Computed values

Compound  Space group  Case  Theory  Remark  Result
rhombohedral CaSb2Te4  R-3m  at 300 kelvin  r2SCAN+rVV10  -  frequency below which heat is carried (50%) 39 cm-1; frequency below which heat is carried (90%) 91 cm-1
LiI  P63/mmc  -  r2SCAN+rVV10  -  electron density of states mass 1.6 m_e; effective density of conduction states at 300 K 5.1e+19 per cm³; distance to the next conduction band 0.02 eV; hole mass 1.7 m_e; hole density of states mass 4.9 m_e; effective density of valence states at 300 K 2.7e+20 per cm³
tetragonal Sr2Pt4AuIn3  P-4m2  -  r2SCAN  -  shear modulus 20.5 GPa; Young's modulus 57.3 GPa; Poisson ratio 0.40; density 11.1 g/cm³; hydrostatic bulk modulus 90.8 GPa; universal anisotropy index 0.29
Sc3CoC4 on AlN(000-1)  -  -  r2SCAN with HSE06 band edges  this method failed its lab check  electron barrier 1.70 eV; hole barrier 3.91 eV
rhombohedral Cr2GaC  R3m  -  PBEsol  without LO-TO splitting  top optical phonon 693 cm⁻¹
Sr2Pt6GaB  R-3m  -  r2SCAN  metallic, and in good metals electrons carry most of the heat  bulk over shear modulus 2.95; longitudinal sound speed 3.93 km/s; transverse sound speed 1.90 km/s; mean sound speed 2.13 km/s; Debye temperature 240 K; minimum lattice thermal conductivity 0.61 W/(m K)
FeAl6(111) on a La2O2S(0001) substrate  -  -  r2SCAN+rVV10 with HSE06 band edges  this method failed a lab check: a barrier's change between two metals on one substrate  electron barrier 0.90 eV; hole barrier 3.18 eV
orthorhombic SrIn2Se4  Fddd  -  r2SCAN+rVV10 shifted to the HSE06 gap  -  refractive index at 589 nm (along a) 2.91; refractive index at 589 nm (along b) 2.60; refractive index at 589 nm (along c) 2.62